First-principles data

crystalline Ir$_{3}$Al–a-HfSiO$_{4}$ interface, with 7 O/nm² at the interface / r²SCAN (remark: a learned potential made the glass; this method failed its lab check) / effective work function 5.348 eV
TcAlSrO$_{5}$ (space group C2/c) / r²SCAN / net magnetic moment 0.00 μB per atom
P63/mmc Zr(10-11) on C2/m MnPS3(001) / r2SCAN+rVV10 with HSE06 band edges (remark: this method failed a lab check: a barrier's change between two metals on one substrate) / electron barrier 0.912 eV / hole barrier 2.07 eV
C$_{10}$H$_{10}$Cl$_{2}$ (space group P2$_{1}$) / r2SCAN+rVV10 / bulk modulus 12 GPa
Cu$_{2}$Pd$_{7}$Ba$_{3}$ (space group R$\bar{3}$m) / r²SCAN / bulk modulus 90 GPa
HfCrCuS$_{4}$ (space group Imma) / r²SCAN / bulk modulus 92 GPa
calcium metagermanate (CaGeO$_{3}$) (space group P$\bar{1}$), O$_{\mathrm{i}}$ / r2SCAN with HSE06 band edges / emission width at 300 K (electron capture at charge -1) 0.86 eV
TaMoN(001)/TlInSe$_{2}$(211) junction / r2SCAN+rVV10 / shortest distance across 2.82 Å / interface dipole -1.37 eV
RhIrNiW (space group I$\bar{4}$m2) / r²SCAN / lowest optical phonon at the zone centre (negative if imaginary) 138.6 cm⁻¹
Ba2Sr3Zn2 (space group Cmmm) / r²SCAN / plasma frequency 2.89 eV / rms Fermi velocity 3.64 ×10⁵ m/s / resistivity times mean free path 23.1 ×10⁻¹⁶ Ω m² / lowest plasma frequency 2.07 eV / highest plasma frequency 3.30 eV / resistivity times mean free path along best axis 18.8 ×10⁻¹⁶ Ω m²
C$_{16}$H$_{20}$FeLiN (space group P$\bar{1}$) / r2SCAN+rVV10 / mean electron effective mass 12.00 electron masses
CuRu (space group P4mm) / vdW-DF / density of states within about 0.2 eV of the Fermi level 1.079 states/eV per atom
Sn(100)/InTe(100) junction / r2SCAN+rVV10 / work of separation 0.670 J/m² / shortest distance across 3.04 Å / contact potential -0.328 eV
Al$_{7}$Ga$_{4}$La$_{3}$ (space group C2/m) / r²SCAN / elastic constant (C11) 139 GPa / elastic constant (C12) 42.1 GPa / elastic constant (C13) 28.5 GPa / elastic constant (C22) 133 GPa / elastic constant (C23) 55.6 GPa / elastic constant (C33) 141 GPa
pyrite-type PtBi2 (space group Pa-3), dilute Al solute / r2SCAN+rVV10 (remark: it replaces Bi) / heat of solution at saturation 1.54 eV / change of volume -9.8 Å³ per solute atom
PtV$_{3}$Zr$_{2}$ (space group P6$_{3}$/mmc) / r²SCAN / bulk modulus 157 GPa
Al$_{3}$Au$_{4}$MgCa$_{2}$ (space group P$\bar{4}$m2) / r²SCAN / volume 20.7 Å³ per atom
NpLaCs$_{2}$S$_{4}$ (space group P$\bar{3}$m1) / r2SCAN+rVV10 / nearest neighbours (Np–S) 2.86 Å / nearest neighbours (La–S) 2.90 Å / nearest neighbours (Cs–S) 3.50 Å
Al$_{3}$In$_{4}$Sb$_{7}$ (space group Cm), V$_{\mathrm{Al}}^{×}$ (site 1 of 3), 42-atom cell, from the pure elements / mBEEF (remark: doubtful: it includes the strain energy of another functional's geometry) / formation energy 3.02 eV
boron arsenide (BAs) (space group F$\bar{4}$3m) / r²SCAN (remark: a coarse k-mesh leaves it low) / electronic permittivity 9.2
orthorhombic lithium orthothiostannate / r²SCAN / field gradient Vzz (Sn) 4.51 ×10²¹ V/m² / field gradient's asymmetry (Sn) 0.17
Nb$_{2}$PS$_{10}$ (space group P2$_{1}$2$_{1}$2), P/S site exchange, charge: 0 / r2SCAN+rVV10 / energy to exchange two nearby atoms 2.96 eV
CrTiSb (space group Pnma) / r2SCAN+SOC / magnetic anisotropy constant 0.30 MJ/m³ / magnetic anisotropy energy 0.10 meV per magnetic atom
AuSr$_{2}$As (space group R$\bar{3}$m) / LDA (VWN) (remark: doubtful: the gap is so narrow that the bands may be inverted) / hole mass (harmonic mean over directions) 0.509 m_e
rock-salt indium nitride / GW (G0W0 from r2SCAN) / computed least direct gap 1.63 eV / quasiparticle weight at valence top 0.76 / quasiparticle weight at conduction bottom 0.81 / computed band gap with spin-orbit coupling 0.86 eV / computed least direct gap with spin-orbit coupling 1.61 eV [experiment: InN (phase not stated): band gap 0.7 eV (typical value); InN (wurtzite, P63mc): band gap 0.7 eV (298 K, approximate)]
Co$_{2}$FeAl(100) deposited on rhombohedral CuAlO$_{2}$(01$\bar{1}$2) / r2SCAN+rVV10 with HSE06 band edges (remark: this method failed a lab check: a barrier's change between two metals on one substrate) / electron barrier 1.42 eV / hole barrier 2.08 eV
Ti$_{4}$NiS$_{8}$ (space group C2/m) / r²SCAN (remark: without LO-TO splitting) / highest zone-center phonon frequency 398 cm⁻¹
Rh$_{3}$HfB (space group Pm$\bar{3}$m) / r²SCAN / strongest Raman line efficiency 0 ×10⁻⁹ per cm per sr / total Raman efficiency 0 ×10⁻⁹ per cm per sr
bismuth oxytelluride (Bi$_{2}$O$_{2}$Te) (space group I4/mmm), +1.5% shear strain between [100] and [001] / HSE12s / computed band gap 0.27 eV
ScPdPtSn (space group F-43m) / r²SCAN / reflectance (450 nm) 33 % / reflectance (550 nm) 44 % / reflectance (633 nm) 60 % / reflectance (650 nm) 62 %
Si$_{5}$C$_{3}$Ge$_{2}$ (space group P3m1) / SCAN (remark: doubtful: it includes the strain energy of another functional's geometry) / formation energy 0.27 eV per atom
Ba3Ag8In3 (space group C2/m) / r²SCAN / formation energy -0.28 eV per atom